DFT results

Task: estimate the DD-RSH-CAM result for lithium at the calcium position (Li_Ca) in Ca3In2As4 in #58 (crystallographic site 2a located at 0, 0, 0).
Answer: acceptor ionization energy (0/−) 0.01 eV and (0/−) acceptor level below the conduction band 0.94 eV

Task: estimate the r2SCAN shifted to the HSE06 gap result for Ca2BiInO6 in #14.
Answer: calculated absorption edge offset above Eg 0.23 eV, threshold energy for direct absorption of 10 per micrometer 3.20 eV, optical absorption coefficient for vertical transitions at a wavelength of 589 nm 0.00 per μm and ideal solar cell efficiency for a 0.5 μm thick absorber with direct absorption only 6.6 %

Q: What does r²SCAN give for the Hf6ON2(11-21) surface in #162?
A: The surface energy γ is 1.79 J/m^2.

Task: estimate the r²SCAN result for La3Si4 in #71.
Answer: d ln M/d ln V -3.23 and bulk modulus 77.2 GPa